Formula, Symmetry, Functional, Result
Ba2Pd6ZnIn, R-3, r2SCAN meta-GGA, imaginary part of the interband dielectric function at 0.5 eV 58; imaginary part of the interband dielectric function at 0.75 eV 34; imaginary part of the interband dielectric function at 1 eV 37; imaginary part of the interband dielectric function at 1.25 eV 23; imaginary part of the interband dielectric function at 1.5 eV 19; imaginary part of the interband dielectric function at 2 eV 13
TiSn, Pnma, r2SCAN meta-GGA, imaginary part of the interband dielectric function at 3 eV 12; imaginary part of the interband dielectric function at 5 eV 14
V5Cr4Ru, P4/mmm, r2SCAN meta-GGA, imaginary part of the interband dielectric function at 0.5 eV 45; imaginary part of the interband dielectric function at 0.75 eV 24; imaginary part of the interband dielectric function at 1 eV 20; imaginary part of the interband dielectric function at 1.25 eV 20; imaginary part of the interband dielectric function at 1.5 eV 23; imaginary part of the interband dielectric function at 2 eV 32
CaIr2Al5, Immm, r2SCAN meta-GGA, imaginary part of the interband dielectric function at 0.5 eV 80; imaginary part of the interband dielectric function at 0.75 eV 46; imaginary part of the interband dielectric function at 1 eV 38; imaginary part of the interband dielectric function at 1.25 eV 30; imaginary part of the interband dielectric function at 1.5 eV 21; imaginary part of the interband dielectric function at 2 eV 13
ScIrGa5, P4/mmm, r2SCAN meta-GGA, imaginary part of the interband dielectric function at 3 eV 14; imaginary part of the interband dielectric function at 5 eV 11
Sr6RhAu, C2/m, r2SCAN+rVV10, imaginary part of the interband dielectric function at 3 eV 3.8; imaginary part of the interband dielectric function at 5 eV 1.9
YSc2AuC, P4/mmm, r2SCAN meta-GGA, imaginary part of the interband dielectric function at 3 eV 11; imaginary part of the interband dielectric function at 5 eV 8.0
AgAuZn, Cm, r2SCAN meta-GGA, imaginary part of the interband dielectric function at 3 eV 5.8; imaginary part of the interband dielectric function at 5 eV 4.0
Ca4Zn3Ge, R-3m, r2SCAN meta-GGA, imaginary part of the interband dielectric function at 3 eV 7.3; imaginary part of the interband dielectric function at 5 eV 3.6
LaYSb, I4/mmm, r2SCAN+rVV10, imaginary part of the interband dielectric function at 0.5 eV 26; imaginary part of the interband dielectric function at 0.75 eV 24; imaginary part of the interband dielectric function at 1 eV 19; imaginary part of the interband dielectric function at 1.25 eV 16; imaginary part of the interband dielectric function at 1.5 eV 13; imaginary part of the interband dielectric function at 2 eV 7.9
La2Ir3Ge5, Ibam, r2SCAN meta-GGA, imaginary part of the interband dielectric function at 0.5 eV 56; imaginary part of the interband dielectric function at 0.75 eV 29; imaginary part of the interband dielectric function at 1 eV 22; imaginary part of the interband dielectric function at 1.25 eV 27; imaginary part of the interband dielectric function at 1.5 eV 18; imaginary part of the interband dielectric function at 2 eV 15
ZrIrAs, Imm2, r2SCAN meta-GGA, imaginary part of the interband dielectric function at 3 eV 21; imaginary part of the interband dielectric function at 5 eV 11